Calculated properties

Within PET-OMat-S (machine-learned potential), Cd4HgS3Te2 (Cm) is found to have a conventional cell volume of 599.1 Å³ and a number of atoms in the cell of 20.

Within GAM, CMnY2Zn (P4/mmm) (remark: doubtful) is found to have a volume of the conventional unit cell of 99.12 Å³, a number of formula units Z of 1 and a volume per atom of 19.82 Å³.

Within r2SCAN+rVV10, NbTe3Ti (Cm) is found to have a volume of the conventional unit cell (Z = 4) of 510.6 Å³.

Within DFT (PBEsol), AgIr3Pt2 (Cm) is found to have a volume of the unit cell (12 atoms) of 176.5 Å³.

Within MACE-MPA-0 (machine-learned potential), AgAl8CuNi6 (Cmmm) is found to have a unit cell volume of 404.9 Å³ and a number of formula units Z of 2.

L21 GeMn2Ti was studied in DFT (PBEsol), where its volume of the unit cell (Z = 4) equals 194.8 Å³.

Within PET-OMat-S (machine-learned potential), EuPt (P6_3/mmc) is found to have a volume of the conventional unit cell of 104.2 Å³, a number of atoms in the cell of 4 and a volume per atom of 26.04 Å³.

D023 hafnium trialuminide was studied in optB86b-vdW, where its unit-cell volume equals 272.0 Å³ and its number of atoms in the cell equals 16.

tantala (I4/mmm) was studied in DFT (r2SCAN), where its unit cell volume (Z = 16) equals 1586 Å³.

CsRbI2 (P4/mmm) was studied in SCAN+rVV10, where its volume of the conventional unit cell equals 178.2 Å³, its number of atoms in the cell equals 4 and its volume per atom equals 44.54 Å³.

zinc-blende aluminum antimonide was studied in DFT (r2SCAN), where its unit cell volume (Z = 4) equals 235.4 Å³.

Within DFT (r2SCAN), Co3Si5 (C2/m) is found to have a unit-cell volume (Z = 2) of 189.1 Å³.

Within DFT (PBEsol), BMnSi (P2_1/m) is found to have a cell volume V (Z = 2) of 58.25 Å³ and a volume per atom of 9.708 Å³.

Within DFT (r2SCAN), O12SnV6 (R-3) is found to have a cell volume (hexagonal axes) of 569.4 Å³, a number of formula units Z of 3 and a volume per atom of 9.990 Å³.

Ag2SiTe3 (Imm2) was studied in DFT (r2SCAN), where its unit cell volume (12 atoms) equals 365.5 Å³.

Within r2SCAN+SOC, BaCaPt (P4/nmm) is found to have a cell volume V of 186.7 Å³, a number of formula units Z of 2 and a volume per atom of 31.12 Å³.

Within DFT (PBEsol), Ag2Al3Sr (P6/mmm) is found to have a cell volume (6 atoms) of 118.6 Å³.

NaGdCd10O8S4 (P1) was studied in HSEsol, where its volume of the conventional unit cell equals 441.6 Å³ and its number of formula units Z equals 1.

Within DFT (PBEsol), IrTe6V2 (C2/m) is found to have a cell volume V (Z = 2) of 423.2 Å³.

Within r2SCAN+rVV10, AlIrO4 (Cmmm) is found to have a volume of the conventional unit cell of 117.1 Å³ and a number of atoms in the cell of 12.

Within r2SCAN0, MgZnC4N4S4 (I-4) is found to have a unit cell volume of 613.9 Å³ and a number of formula units Z of 2.

Within MACE-MPA-0 (machine-learned potential), MnFe3Pt12 (Im-3m) (remark: not the ground state) is found to have a unit-cell volume (Z = 2) of 481.0 Å³.

Within r2SCAN+rVV10, Ag2HgSe3SnTe (Cm) is found to have a unit cell volume (Z = 2) of 461.6 Å³.

Within DFT (PBE), AsBiLi2O8Pd4 (P4mm) is found to have a volume of the unit cell (16 atoms) of 212.0 Å³ and a volume per atom of 13.25 Å³.

Cu4BiP10 (R3m) was studied in DFT (r2SCAN), where its unit cell volume (hexagonal axes) equals 827.1 Å³ and its number of atoms in the cell equals 45.

rock-salt lead(II) selenide was studied in DFT (PBEsol), where its conventional cell volume equals 226.6 Å³, its number of formula units Z equals 4 and its volume per atom equals 28.33 Å³.

Within DFT (PBEsol), Mg2Ni4C (I41/amd) is found to have a unit cell volume (Z = 4) of 321.7 Å³ and a volume per atom of 11.49 Å³.

Within DFT (PBEsol), Pt3RuSi4Y2 (P-4m2) is found to have a unit-cell volume (10 atoms) of 166.2 Å³.

Al4CI6O (R3m) was studied in DFT (LDA), where its unit-cell volume (hexagonal axes) equals 1154 Å³ and its number of atoms in the cell equals 36.

AsIr2La6Se3 (C2/m) was studied in r2SCAN+rVV10, where its unit-cell volume (Z = 2) equals 674.9 Å³.

Within DFT (PBEsol), wolframite-type scandium tantalate is found to have a unit-cell volume (Z = 2) of 138.5 Å³ and a volume per atom of 11.54 Å³.

Pt5Rh (C2/m) was studied in optPBE-vdW, where its conventional cell volume equals 187.3 Å³ and its number of atoms in the cell equals 12.